Simulation summary

When tetragonal CdMg4S5 (space group I-4m2) is calculated with DFT-r2SCAN, the V_zz(Cd) is -2.36 ×10²¹ V/m² and the EFG asymmetry (Cd) is 0.00. We ran vdW-DF3-opt2 on Au9Ga2Bi (space group P6/mmm) and found that its density of states within about 0.4 eV of the Fermi energy is 0.300 states/eV per atom. We ran DFT-r2SCAN on monoclinic AuCuSe2S2 (space group P2_1/m) and found that its convex hull distance ΔE_hull is 42 meV/atom, its atomization energy per atom is 3.15 eV/atom, its density is 6.37 g cm⁻³ and its ΔH_f (incl. SOC) is -0.104 eV/atom. We ran DFT-r2SCAN on tetragonal RhOsCe2As2O2 (space group P-4m2) and found that its net magnetic moment μ is 0.00 Bohr magnetons per atom. We ran DFT-r2SCAN on tetragonal Ga2Cu4MgSc (space group P4/mmm) and found that its elastic constant C11 is 187 GPa, its elastic constant C12 is 46.6 GPa, its elastic constant C13 is 98.0 GPa, its elastic constant C33 is 137 GPa, its elastic constant C44 is 60.4 GPa and its elastic constant C66 is 18.0 GPa. When Zr2Pt2GeSi (space group R3m) is calculated with DFT-r2SCAN, the E_form is -1.14 eV/atom. When orthorhombic VLi3Se2S2 (space group Cmm2) is calculated with r2SCAN+rVV10, the effective mass of holes in the c direction is 1.7 m₀, the hole effective mass along the b axis is 2.2 m₀ and the effective mass of holes in the a direction is 2.3 m₀. When rhombohedral As8Te9 (space group R-3m) is calculated with HSE06+SOC, the σ/τ (undoped, 300 K) is 3.6 ×10¹⁸ per Ω m s, the σ/τ (undoped, 600 K) is 5.3 ×10¹⁸ per Ω m s and the σ/τ (undoped, 900 K) is 7.7 ×10¹⁸ per Ω m s.